Computed values

Crystal, Space group, System, Functional, Result, lab value
GaZn2Ni3Ti3, "Amm2, No. 38", -, PBEsol+DMFT at 600 K with a fixed double counting, "DMFT magnetic-ion character of the band-edge states (lesser of the two edge values, 0 if there is no gap or a broad band defines it) 0.00 %; electronic heat capacity coefficient by DMFT 14.76 mJ/(mol K²)", -
Pt2Zn3, Fdd2, -, r2SCAN meta-GGA, energy above the convex hull 68 meV/atom; cohesive energy of the solid 3.65 eV per atom; Fermi-level density of states 0.28 per eV per atom; band-structure Sommerfeld coefficient γ_band 3.30 mJ/(mol K²); crystallographic density D_x 13.63 g/cc; energy of formation including the spin-orbit interaction -0.468 eV per atom, -
Ag2Mg7, "P-3m1, No. 164", -, "r2SCAN, harmonic", "ω_upper/ω_lower of the lowest phonon gap (r2SCAN, 1 if none) 1; r2SCAN ZPE 31.2 meV/atom; vib. entropy (298 K, r2SCAN) 315.0 J/(mol K)", -
GaCdSbSe, "R3m, No. 160", -, PET-OMAD-S (machine-learned potential), lowest optical phonon frequency at Γ (imaginary shown as negative) 37.34 cm^-1; mean linear thermal expansivity at 300 K 7.059 10⁻⁶/K; linear thermal expansivity normal to the c-axis at 300 K 9.428 10⁻⁶/K; linear thermal expansion coefficient parallel to the c axis at 300 K 2.323 10⁻⁶/K; Grüneisen γ(300 K) 0.731; C_p(300 K) 96.24 J/(mol K), -
GaNaH4, "Cmcm, No. 63", -, r2SCAN meta-GGA, C_V at 50 K 27.6 J/(mol K); C_V at 100 K 48.0 J/(mol K); C_V at 200 K 69.0 J/(mol K); C_V at 298 K 84.0 J/(mol K); C_V at 600 K 112.2 J/(mol K); C_V at 1000 K 130.8 J/(mol K), -
Ba3BO3As, "P6_3/mmc, No. 194", -, r2SCAN meta-GGA, lattice vibrational entropy at 50 K 36.8 J/(mol K); lattice vibrational entropy at 100 K 97.6 J/(mol K); lattice vibrational entropy at 200 K 186.4 J/(mol K); lattice vibrational entropy at 298 K 247.2 J/(mol K); lattice vibrational entropy at 600 K 367.2 J/(mol K); lattice vibrational entropy at 1000 K 463.2 J/(mol K), -
hexagonal Li3P, -, -, r2SCAN meta-GGA, lattice vibrational entropy at 50 K 2.8 J/(mol K); lattice vibrational entropy at 100 K 15.6 J/(mol K); lattice vibrational entropy at 200 K 50.0 J/(mol K); lattice vibrational entropy at 298 K 80.4 J/(mol K); lattice vibrational entropy at 600 K 142.8 J/(mol K); lattice vibrational entropy at 1000 K 192.4 J/(mol K), -
AgFeY2, "P4/mmm, No. 123", -, PBEsol+DMFT, electronic specific-heat coefficient γ 10.256 mJ/(mol K²), -
AlAg2Mg, "Fm-3m, No. 225", -, r2SCAN meta-GGA, energy above the convex hull 0.0 meV/atom; cohesive energy of the solid 2.92 eV per atom; Fermi-level density of states 0.20 per eV per atom; band-structure Sommerfeld coefficient γ_band 1.84 mJ/(mol K²); crystallographic density D_x 6.58 g/cc, -
AlSc3Si2, "Cmcm, No. 63", -, "r2SCAN, quasi-harmonic to first order, at constant pressure, with the electrons' part, if any", heat capacity at constant pressure at 300 K (r2SCAN) 136.8 J/(mol K), -
AuCu2Ca8, "Cm, No. 8", -, r2SCAN meta-GGA, energy above the convex hull 96 meV/atom; cohesive energy of the solid 2.67 eV per atom; Fermi-level density of states 0.83 per eV per atom; band-structure Sommerfeld coefficient γ_band 21.6 mJ/(mol K²); crystallographic density D_x 3.01 g/cc; energy of formation including the spin-orbit interaction -0.137 eV per atom, -
IrRuSc2, "Fm-3m, No. 225", -, PET-OMAD-S (machine-learned potential), lowest optical phonon frequency at Γ (imaginary shown as negative) 166.3 cm^-1; mean linear thermal expansivity at 300 K 8.958 10⁻⁶/K; Grüneisen γ(300 K) 1.715; C_p(300 K) 94.12 J/(mol K); entropy at 298.15 K 122.72 J/(mol K), -
Ba2Sr3Ca6, Immm, -, r2SCAN meta-GGA, energy above the convex hull 63 meV/atom; cohesive energy of the solid 1.94 eV per atom; Fermi-level density of states 0.91 per eV per atom; band-structure Sommerfeld coefficient γ_band 23.4 mJ/(mol K²); crystallographic density D_x 2.28 g/cc, -
Ba3Si4, P42/mnm, -, r2SCAN meta-GGA, C_V at 50 K 66.5 J/(mol K); C_V at 100 K 113.4 J/(mol K); C_V at 200 K 149.8 J/(mol K); C_V at 298 K 161.7 J/(mol K); C_V at 600 K 171.5 J/(mol K); C_V at 1000 K 173.6 J/(mol K), -
Co3Fe, "P-6m2, No. 187", -, PBEsol+DMFT, electronic specific-heat coefficient γ 48.92 mJ/(mol K²), -
ordered V2W0.5Mo0.5, "F-43m, No. 216", -, r2SCAN meta-GGA, energy above the convex hull 62 meV/atom; cohesive energy of the solid 5.40 eV per atom; Fermi-level density of states 0.50 per eV per atom; band-structure Sommerfeld coefficient γ_band 3.51 mJ/(mol K²); crystallographic density D_x 9.49 g/cc; energy of formation including the spin-orbit interaction -0.017 eV per atom, -
VTi2Te6, "C2/m, No. 12", -, r2SCAN+rVV10, energy above the convex hull 28 meV/atom; cohesive energy of the solid 4.02 eV per atom; Fermi-level density of states 0.30 per eV per atom; band-structure Sommerfeld coefficient γ_band 6.48 mJ/(mol K²); crystallographic density D_x 6.27 g/cc; energy of formation including the spin-orbit interaction -0.705 eV per atom, -
VHfSe4, "P2_1/m, No. 11", "two-dimensional structure, thickness of 2 layers", PBEsol+DMFT, electronic specific-heat coefficient γ 25.962 mJ/(mol K²), -
ZnSr2Si, "Amm2, No. 38", -, r2SCAN meta-GGA, energy above the convex hull 46 meV/atom; cohesive energy of the solid 2.81 eV per atom; Fermi-level density of states 0.37 per eV per atom; band-structure Sommerfeld coefficient γ_band 3.48 mJ/(mol K²); crystallographic density D_x 3.75 g/cc, -
HfNbNiP, P21/m, -, r2SCAN meta-GGA, energy above the convex hull 22 meV/atom; cohesive energy of the solid 6.13 eV per atom; Fermi-level density of states 0.67 per eV per atom; band-structure Sommerfeld coefficient γ_band 6.32 mJ/(mol K²); crystallographic density D_x 9.83 g/cc; energy of formation including the spin-orbit interaction -0.922 eV per atom, -
Zr2Mn2Ge2C, I4/mmm, -, r2SCAN meta-GGA, energy above the convex hull 17 meV/atom; cohesive energy of the solid 5.36 eV per atom; Fermi-level density of states 0.45 per eV per atom; band-structure Sommerfeld coefficient γ_band 7.42 mJ/(mol K²); crystallographic density D_x 6.89 g/cc, -
La5O2NS4, C2/m, -, r2SCAN meta-GGA, C_V at 50 K 70 J/(mol K); C_V at 100 K 161 J/(mol K); C_V at 200 K 242 J/(mol K); C_V at 298 K 270 J/(mol K); C_V at 600 K 292 J/(mol K); C_V at 1000 K 296 J/(mol K), -
Rh2FeS4, "P-1, No. 2", -, PBEsol+DMFT, electronic specific-heat coefficient γ 21.385 mJ/(mol K²), -
Ga5CoSm, "P4/mmm, No. 123", -, r2SCAN meta-GGA, energy above the convex hull 8 meV/atom; Fermi-level density of states 0.26 per eV per atom; band-structure Sommerfeld coefficient γ_band 4.27 mJ/(mol K²); crystallographic density D_x 7.62 g/cc, -
MgSnP2, I-42d, -, r2SCAN meta-GGA, C_V at 50 K 21.6 J/(mol K); C_V at 100 K 46.8 J/(mol K); C_V at 200 K 77.2 J/(mol K); C_V at 298 K 88.4 J/(mol K); C_V at 600 K 96.8 J/(mol K); C_V at 1000 K 98.8 J/(mol K), -
YCu5Zn7, Imm2, -, r2SCAN meta-GGA, energy above the convex hull 20 meV/atom; cohesive energy of the solid 2.82 eV per atom; Fermi-level density of states 0.46 per eV per atom; band-structure Sommerfeld coefficient γ_band 14.0 mJ/(mol K²); crystallographic density D_x 7.85 g/cc, -
PtCuPS2, "Cmc2_1, No. 36", -, r2SCAN meta-GGA, C_V at 50 K 22.0 J/(mol K); C_V at 100 K 54.5 J/(mol K); C_V at 200 K 93.5 J/(mol K); C_V at 298 K 108.5 J/(mol K); C_V at 600 K 120.0 J/(mol K); C_V at 1000 K 123.0 J/(mol K), -
Al2BaCl8, "P2/c, No. 13", -, r2SCAN+rVV10, lattice vibrational entropy at 50 K 79 J/(mol K); lattice vibrational entropy at 100 K 175 J/(mol K); lattice vibrational entropy at 200 K 312 J/(mol K); lattice vibrational entropy at 298 K 407 J/(mol K); lattice vibrational entropy at 600 K 587 J/(mol K); lattice vibrational entropy at 1000 K 725 J/(mol K), -
WC-type NbN, "P-6m2, No. 187", "[0001], [11-20] shear strain component = +3%", PBEsol+DMFT, electronic specific-heat coefficient γ 0.258 mJ/(mol K²), unstrained NbN (phase not stated): Sommerfeld coefficient 2.6 mJ/(mol K²) (low-temperature specific heat)
TiBO3, "C2/c, No. 15", -, r2SCAN+U, lattice vibrational entropy at 50 K 1.5 J/(mol K); lattice vibrational entropy at 100 K 10.0 J/(mol K); lattice vibrational entropy at 200 K 37.0 J/(mol K); lattice vibrational entropy at 298 K 64.0 J/(mol K); lattice vibrational entropy at 600 K 128.5 J/(mol K); lattice vibrational entropy at 1000 K 185.5 J/(mol K), -
InAu3Mn, "P2_1/m, No. 11", -, r2SCAN meta-GGA, energy above the convex hull 79 meV/atom; cohesive energy of the solid 3.39 eV per atom; Fermi-level density of states 0.32 per eV per atom; band-structure Sommerfeld coefficient γ_band 3.75 mJ/(mol K²); crystallographic density D_x 13.41 g/cc; energy of formation including the spin-orbit interaction -0.218 eV per atom, -
Sc4CBiSb, "Cmcm, No. 63", -, r2SCAN meta-GGA, energy above the convex hull 2 meV/atom; cohesive energy of the solid 4.99 eV per atom; Fermi-level density of states 0.72 per eV per atom; band-structure Sommerfeld coefficient γ_band 11.83 mJ/(mol K²); crystallographic density D_x 5.79 g/cc; energy of formation including the spin-orbit interaction -0.896 eV per atom, -